Simulation summary

crystal & symmetry & system & functional & remark & result \\
\hline
WMo2Te4Se2 & #156 & - & r2SCAN + SOC & The undoped crystal's own electrons and holes change the coefficient by 10 μV/K or more up to 10¹⁹ per cm³ at 600 K and up to 10²⁰ at 900 K, and the second set's often at heavier doping and lower temperature too. Those values, of which some even have their sign reversed, hang on the gap, and on giving electrons and holes the same relaxation time. r2SCAN usually makes a gap too narrow. HSE06 gives these bands a gap of 0.71 eV & undoped Seebeck coefficient (a, 300 K) -390 μV/K; undoped Seebeck coefficient (a, 600 K) -256 μV/K; undoped Seebeck coefficient (a, 900 K) -206 μV/K \\
FeIrO5 & #2 & - & r2SCAN+U & - & magnetisation 0.53 T; spin polarisation at Fermi level -10 % \\
CdInSbSe & R3m & - & r2SCAN+rVV10 & - & lattice thermal conductivity along a at 300 K by the Boltzmann equation in r2SCAN 6.01 W/(m K); lattice thermal conductivity along b at 300 K by the Boltzmann equation in r2SCAN 6.01 W/(m K); lattice thermal conductivity along c at 300 K by the Boltzmann equation in r2SCAN 5.63 W/(m K); free path beyond which half of the heat is carried at 300 K by the Boltzmann equation in r2SCAN 109.5 nm; mean lattice thermal conductivity with one isotope of each element at 300 K by the Boltzmann equation in r2SCAN 5.94 W/(m K); share of the heat-carrying phonons' scattering that is by four-phonon collisions at 300 K by the Boltzmann equation in r2SCAN 24.7 % \\
InSnTaO6(30-32) slab & #150 & - & r2SCAN meta-GGA & - & surface energy 1.33 J/m2 \\
In9SnTe6 & #87 & - & r2SCAN+rVV10 & - & states at the Fermi level per eV per atom of its element (In 5s) 0.14; states at the Fermi level per eV per atom of its element (In 5p) 0.097; states at the Fermi level per eV per atom of its element (Sn 5s) 0.21; states at the Fermi level per eV per atom of its element (Sn 5p) 0.16; states at the Fermi level per eV per atom of its element (Te 5s) 0.024; states at the Fermi level per eV per atom of its element (Te 5p) 0.29 \\
ScTaNi4Al2 & #123 & - & r2SCAN meta-GGA & - & wavelength (dip in reflectance) 670 nm; reflectance (dip in reflectance) 37 % \\
CsCeZnTe3 & #63 & - & r2SCAN+rVV10 & - & electron mass (along a) 8.9 m_e; electron mass (along c) 18 m_e \\
aluminum(111)/boron suboxide (0001) interface, lattice match 2 & - & - & r2SCAN+rVV10 & - & shortest distance across 2.43 Å; interface dipole -0.551 eV \\
Pm-3m LaAlO3(110) on P42/mnm MgF2(110) & - & - & r2SCAN+rVV10 with HSE06 band edges & - & valence offset (film less substrate) 3.04 eV; conduction offset (film less substrate) -1.72 eV \\
KCaFe4P4 & #123 & - & r2SCAN meta-GGA & - & formation energy -0.61 eV/atom \\
CsHg2 & Imma & - & r2SCAN meta-GGA & - & colour CIELAB (L*) 53; colour CIELAB (a*) 2; colour CIELAB (b*) -18; colour CIELAB (C*) 18 \\
Ba2InOsO6 & #225 & - & r2SCAN meta-GGA & without LO-TO splitting & highest zone-center phonon frequency 792 cm-1 \\
6H-perovskite Ba3FeIr2O9 & - & - & r2SCAN meta-GGA & - & site moments (Fe) 3.80 μB; site moments (Ir) 0.73 μB \\
LiIr3 & #44 & - & r2SCAN meta-GGA & - & states at the Fermi level 0.66 per eV per atom \\
KTaN2 & #122 & - & r2SCAN shifted to the HSE06 gap & - & refractive index at long wavelengths 2.23; electronic permittivity 4.98; refractive index at 589 nm 2.35; birefringence at long wavelengths 0.020; birefringence at 589 nm 0.029; Abbe number 14 \\
Sr3AgN & Pm-3m & - & r2SCAN+rVV10 & - & states at the Fermi level per eV per atom of its element (Sr 4d) 0.52; states at the Fermi level per eV per atom of its element (Ag 4d) 0.021; states at the Fermi level per eV per atom of its element (N 2p) 0.17 \\
YAu & Cmcm & - & r2SCAN meta-GGA & - & lowest optical phonon at the zone centre (negative if imaginary) 70.29 cm⁻¹ \\
BaAu7Ge2 & #65 & - & r2SCAN meta-GGA & - & states at Fermi level with spin-orbit coupling 0.26 per eV per atom \\
MgZn2S2Se(100) slab & #44 & 11.7 Å thick & DFT-LDA & doubtful: it includes the strain energy of another functional's geometry & surface energy 0.56 J/m2 \\
SrSc2Si3O10 & #11 & - & r2SCAN meta-GGA & - & rms displacement along one axis at 298 K (Sr) 0.085 Å; rms displacement along one axis at 298 K (Sc) 0.067 Å; rms displacement along one axis at 298 K (Si) 0.064 Å; rms displacement along one axis at 298 K (O) 0.085 Å \\
Y12GaAl7 & #140 & - & r2SCAN meta-GGA & - & theoretical band gap 0.00 eV \\
Ba2Pt4CuAs3 & #115 & - & r2SCAN meta-GGA & - & unscreened plasma energy of free electrons 3.96 eV; least unscreened plasma energy over polarisations 3.11 eV; lowest plasmon 12.68 eV; sunlight absorbed by an opaque piece 50 %; daylight through a 10 nm film 33 %; width of hyperbolic range 0.00 eV \\
alpha-lead(II) oxide & - & T = 600 K & r2SCAN+rVV10 & - & median free path (heat carriers) 9.5 nm; median speed (heat carriers) 1.9 km/s; median lifetime (heat carriers) 6.0 ps \\
Cd4SeSTe2 & #39 & - & optPBE-vdW & - & theoretical smallest direct gap 0.431 eV \\